Calculated properties

At the r2SCAN level, Ir4ZrSc3 in #166 shows a reflectance (450 nm) of 34 %, a reflectance (550 nm) of 44 %, a reflectance (633 nm) of 57 % and a reflectance (650 nm) of 59 %.
According to r2SCAN, InAu2Sr3 in #123 has a reflectance (450 nm) of 37 %, a reflectance (550 nm) of 51 %, a reflectance (633 nm) of 62 % and a reflectance (650 nm) of 62 %.
According to r2SCAN, Ti2IrGa in Cmmm has a reflectance (450 nm) of 54 %, a reflectance (550 nm) of 54 %, a reflectance (633 nm) of 54 % and a reflectance (650 nm) of 55 %.
According to r2SCAN, GaScCa2O in #123 has a reflectance (450 nm) of 43 %, a reflectance (550 nm) of 50 %, a reflectance (633 nm) of 55 % and a reflectance (650 nm) of 54 %.
At the r2SCAN level, YNi4Al8 in I4/mmm shows a reflectance (450 nm) of 52 %, a reflectance (550 nm) of 49 %, a reflectance (633 nm) of 49 % and a reflectance (650 nm) of 49 %.
According to r2SCAN, Sn3Ca2 in #64 has a reflectance (450 nm) of 58 %, a reflectance (550 nm) of 52 %, a reflectance (633 nm) of 54 % and a reflectance (650 nm) of 55 %.
At the r2SCAN level, Pt3SrGe in #129 shows a reflectance (450 nm) of 56 %, a reflectance (550 nm) of 62 %, a reflectance (633 nm) of 62 % and a reflectance (650 nm) of 62 %.
At the r2SCAN level, PdLaP in #194 shows a reflectance (450 nm) of 38 %, a reflectance (550 nm) of 47 %, a reflectance (633 nm) of 49 % and a reflectance (650 nm) of 49 %.
According to r2SCAN, AuCo4Zr in #216 has a reflectance (450 nm) of 53 %, a reflectance (550 nm) of 53 %, a reflectance (633 nm) of 57 % and a reflectance (650 nm) of 57 %.
At the r2SCAN level, InZn3Zr12 in #123 shows a reflectance (450 nm) of 52 %, a reflectance (550 nm) of 58 %, a reflectance (633 nm) of 61 % and a reflectance (650 nm) of 61 %.
According to r2SCAN, Ba2Au4Ga3Ge in P-4m2 has a reflectance (450 nm) of 62 %, a reflectance (550 nm) of 66 %, a reflectance (633 nm) of 64 % and a reflectance (650 nm) of 63 %.
According to r2SCAN, AuAgScCa in #216 has a reflectance (450 nm) of 42 %, a reflectance (550 nm) of 50 %, a reflectance (633 nm) of 58 % and a reflectance (650 nm) of 59 %.
At the r2SCAN level, ZnNbSc2 in #123 shows a reflectance (450 nm) of 50 %, a reflectance (550 nm) of 54 %, a reflectance (633 nm) of 55 % and a reflectance (650 nm) of 55 %.
According to r2SCAN, TiTaMnRh in P4mm has a reflectance (450 nm) of 56 %, a reflectance (550 nm) of 52 %, a reflectance (633 nm) of 51 % and a reflectance (650 nm) of 51 %.
At the r²SCAN+rVV10 level, Tl2AcO in #129 shows a reflectance (450 nm) of 51 %, a reflectance (550 nm) of 63 %, a reflectance (633 nm) of 61 % and a reflectance (650 nm) of 60 %.
At the r2SCAN level, Ga2AgNiLa in #129 shows a reflectance (450 nm) of 47 %, a reflectance (550 nm) of 56 %, a reflectance (633 nm) of 62 % and a reflectance (650 nm) of 62 %.
At the r2SCAN level, MnCr2Ti in #216 shows a reflectance (450 nm) of 49 %, a reflectance (550 nm) of 52 %, a reflectance (633 nm) of 58 % and a reflectance (650 nm) of 59 %.
According to r2SCAN, Al4CuLaGe2 in #166 has a reflectance (450 nm) of 50 %, a reflectance (550 nm) of 52 %, a reflectance (633 nm) of 50 % and a reflectance (650 nm) of 49 %.
According to r2SCAN, Ba5Ga2Al3Sn in P-6m2 has a reflectance (450 nm) of 46 %, a reflectance (550 nm) of 51 %, a reflectance (633 nm) of 51 % and a reflectance (650 nm) of 52 %.
At the r2SCAN level, In5Pd2Ba in #71 shows a reflectance (450 nm) of 59 %, a reflectance (550 nm) of 65 %, a reflectance (633 nm) of 68 % and a reflectance (650 nm) of 68 %.
At the r2SCAN level, CuDy2Ge6 in #38 shows a reflectance (450 nm) of 60 %, a reflectance (550 nm) of 62 %, a reflectance (633 nm) of 63 % and a reflectance (650 nm) of 63 %.
According to r2SCAN, MoCrRh2 in I4/mmm has a reflectance (450 nm) of 67 %, a reflectance (550 nm) of 66 %, a reflectance (633 nm) of 62 % and a reflectance (650 nm) of 62 %.
At the r2SCAN level, PdRu3Y4 in #123 shows a reflectance (450 nm) of 40 %, a reflectance (550 nm) of 48 %, a reflectance (633 nm) of 53 % and a reflectance (650 nm) of 54 %.
According to r2SCAN, Ga3PtCa2 in #8 has a reflectance (450 nm) of 53 %, a reflectance (550 nm) of 54 %, a reflectance (633 nm) of 54 % and a reflectance (650 nm) of 55 %.